Ba2Mg3Ga2 in C2/m by r2SCAN meta-GGA => PDOS(E<sub>F</sub>) of barium 5d orbitals per eV per atom of Ba 0.65, PDOS(E<sub>F</sub>) of gallium 4s orbitals per eV per atom of Ga 0.017, PDOS(E<sub>F</sub>) of gallium 4p orbitals per eV per atom of Ga 0.55
La4PdPt3 in Pmm2 by r2SCAN meta-GGA => PDOS(E<sub>F</sub>) of lanthanum 5d orbitals per eV per atom of La 0.91, PDOS(E<sub>F</sub>) of lanthanum 4f orbitals per eV per atom of La 0.092, PDOS(E<sub>F</sub>) of palladium 4d orbitals per eV per atom of Pd 0.097, PDOS(E<sub>F</sub>) of platinum 5d orbitals per eV per atom of Pt 0.11
La2WO4(TeO3)2 in C2/c by HSE06 hybrid DFT => theoretical bandgap 4.77 eV
a-BaO on top of GaP by dielectric-dependent PBE0 (remark: a learned potential made the glass; this method failed its lab check) => theoretical gate dielectric bandgap 3.696 eV
C18H16F4N2 in P-1 by r²SCAN+rVV10 => electron effective mass m* 6.20 mₑ
orthorhombic Sr<sub>2</sub>Th<sub>4</sub>H<sub>13</sub> in Pmmm by r2SCAN meta-GGA => net magnetization 0.00 μB per atom
trigonal FrAsP<sub>2</sub>O<sub>8</sub> in P-3 by r2SCAN meta-GGA => V/N 14.9 Å³ per atom
hexagonal Sc<sub>2</sub>MgB<sub>6</sub> in P6/mmm by r2SCAN meta-GGA => bulk elastic modulus 182 GPa
rhombohedral Tl<sub>2</sub>CaSnO<sub>6</sub> in R3 by HSE06 hybrid DFT => theoretical bandgap 1.81 eV
cubic Mg<sub>3</sub>As<sub>2</sub> in Ia-3, As self-interstitial (As<sub>i</sub>) by HSE06 hybrid DFT (remark: further charges may be stable) => (0/-1) defect level above the top of the valence band 0.94 eV, (0/-1) defect level below the bottom of the conduction band 1.11 eV
cubic CaRh<sub>2</sub>O<sub>4</sub> in Fd-3m, holes by HSE06 with spin–orbit coupling => maximum S²σ/τ at 300 K 16 ×10¹⁰ W/(m K² s), maximum S²σ/τ at 600 K 20 ×10¹⁰ W/(m K² s), maximum S²σ/τ at 900 K 23 ×10¹⁰ W/(m K² s)
c-BN(100) grown on SrO(100) by r²SCAN+rVV10 => work of separation W<sub>sep</sub> 3.77 J m⁻², shortest interatomic distance across the interface 1.46 Å, interface dipole Δ 4.60 eV
orthorhombic SmIrIn<sub>2</sub> in Cmcm by r2SCAN meta-GGA => interband part of Im ε(ω) at a photon energy of 0.5 eV 45, interband part of Im ε(ω) at a photon energy of 0.75 eV 28, interband part of Im ε(ω) at a photon energy of 1 eV 27, interband part of Im ε(ω) at a photon energy of 1.25 eV 19, interband part of Im ε(ω) at a photon energy of 1.5 eV 18, interband part of Im ε(ω) at a photon energy of 2 eV 19
orthorhombic TiNb<sub>12</sub>In<sub>3</sub> in Pmmm by r2SCAN meta-GGA => real permittivity ε′ at 633 nm -3.9, absorptive part ε<sub>2</sub> of the complex permittivity for 633 nm light 25
triclinic CaCr(CO<sub>3</sub>)<sub>2</sub> in P-1 by r²SCAN+U and HSE06 => electronic dielectric constant 2.86, lattice contribution to the permittivity ε<sub>latt</sub> 9.40, refraction index 1.69, linear birefringence 0.211, sub-gap reflectivity R 0.066, electronic polarizability 10.3 Å³ per formula unit
Na3As in P63/mmc by r2SCAN meta-GGA => 11 component of the elastic stiffness tensor in Voigt notation 51.7 GPa, 12 component of the elastic stiffness tensor in Voigt notation 18.8 GPa, 13 component of the elastic stiffness tensor in Voigt notation 5.7 GPa, 33 component of the elastic stiffness tensor in Voigt notation 59.8 GPa, 44 component of the elastic stiffness tensor in Voigt notation 11.2 GPa
hexagonal Zr<sub>4</sub>AlB<sub>7</sub> in P-6m2 by r²SCAN+D3(BJ)-ATM (remark: doubtful: the cell and its end members may not have kept one structure) => alloy formation enthalpy from the P6/mmm parent compounds ZrB<sub>2</sub> and ZrAl<sub>2</sub> 159.7 meV/atom
TiNb2Zn in P4mm by r2SCAN meta-GGA => 11 component of the elastic stiffness tensor in Voigt notation 202 GPa, 12 component of the elastic stiffness tensor in Voigt notation 118 GPa, 13 component of the elastic stiffness tensor in Voigt notation 90.9 GPa, 33 component of the elastic stiffness tensor in Voigt notation 199 GPa, 44 component of the elastic stiffness tensor in Voigt notation 38.9 GPa, 66 component of the elastic stiffness tensor in Voigt notation 67.9 GPa
trigonal Ni<sub>5</sub>Al<sub>6</sub> in P-3m1, spin-orbit: if heavy by r2SCAN meta-GGA => ω<sub>log</sub> 20.2 meV, λ<sub>ep</sub>⟨(ħω)²⟩ in r²SCAN, including any correction for spin–orbit coupling 178 meV²
rhombohedral K<sub>2</sub>Na<sub>3</sub>Pb in R-3m by r2SCAN meta-GGA => d<sub>NN</sub>(Na–Pb) 3.44 Å, d<sub>NN</sub>(K–Na) 3.92 Å
orthorhombic Zr<sub>6</sub>MoRh<sub>5</sub> in Cmmm by r2SCAN meta-GGA => real permittivity ε′ at 633 nm -1.0, absorptive part ε<sub>2</sub> of the complex permittivity for 633 nm light 21
cooperite (PtS), +1.5% (001) biaxial strain by DFT (PBEsol) => ΔE vs. the undeformed cell 3.601 meV/atom, average in-plane normal stress (+ tensile, − compressive) 2.390 GPa
orthorhombic Pr<sub>3</sub>Ag<sub>4</sub>Sn<sub>4</sub> in Immm by r2SCAN meta-GGA => mean imaginary part of the interband dielectric function from 800 to 2500 nm 21
tetragonal Sc<sub>3</sub>CoIn<sub>2</sub> in P4/mmm by HSE06 hybrid DFT => elastic stiffness c13 59.50 GPa, elastic stiffness c33 114.5 GPa, elastic stiffness c44 73.18 GPa, largest on-site spin moment 1.807 Bohr magnetons, VRH Poisson's ratio 0.237, polycrystalline P-wave velocity 5.050 km s⁻¹